DFT results

Cd2TeS (Cm) by DFT (r2SCAN) => conventional cell volume 719.6 Å³, number of formula units Z 6
HgTi2C (R-3m) by DFT (r2SCAN) => conventional cell volume (hexagonal axes, 12 atoms) 177.3 Å³
PtAg5 (P-62m) by PET-MAD-S 1.6 (machine-learned potential) => conventional cell volume 102.0 Å³, number of formula units Z 1
TiNbSi2 (R-3m) by DFT-PBEsol => conventional cell volume (hexagonal axes) 194.8 Å³, number of formula units Z 3